Calculated properties

Task: estimate the r2SCAN result for Sr4AuGa3 in Pmm2.
Answer: average volume per atom 31 Å3/atom

Task: estimate the r2SCAN result for Ti4TaAl5 in #123.
Answer: reflectivity (450 nm) 49 %, reflectivity (550 nm) 50 %, reflectivity (633 nm) 51 % and reflectivity (650 nm) 52 %

Task: estimate the PBEsol result for Rb2CuVTe2Se2 in #15.
Answer: average volume per atom 31 Å3/atom

Q: What does r²SCAN+rVV10 give for Ba5YS6 in C2/m?
A: The ratio of absorption cross-section to particle volume for a small sphere suspended in water at wavelengths of 400 to 700 nm is 0.49 μm²/μm³ and the ratio of absorption cross-section to particle volume for a small sphere suspended in water at wavelengths of 700 to 1350 nm is 12 μm²/μm³.

Q: What does r²SCAN shifted to the HSE06 gap give for Fe2Ge3 in P-4c2?
A: The calculated absorption edge offset above Eg is 0.31 eV, the photon energy at which the direct absorption coefficient reaches 10 μm⁻¹ is 0.82 eV, the α at 589 nm (direct transitions only) is 60 per μm and the ideal solar cell efficiency for a 0.5 μm thick absorber with direct absorption only is 0.6 %.

Q: What does r²SCAN+U give for KCe(SO4)2·H2O in P21/c?
A: The G is 17.2 GPa, the modulus of elasticity in tension is 44.4 GPa, the Poisson ratio is 0.29, the mass per unit volume is 3.29 g/cm^3, the bulk modulus is 30.4 GPa and the universal elastic anisotropy (AU) is 1.4.

Q: What does r²SCAN+U give for CaMn2O4-type Mn3O4 (300 K)?
A: The percentage ratio of third-order to harmonic forces under classical thermal sampling is 15, the percent of heat-carrying phonon scattering due to four-phonon processes is 10 and the wave-like tunneling share of κL in percent is 14.

Q: What does optB88-vdW give for TaNbRu2Co2Al2 in #115 (periodic 1/1 multilayer)?
A: The total magnetic moment per atom is 0.2 μB/atom.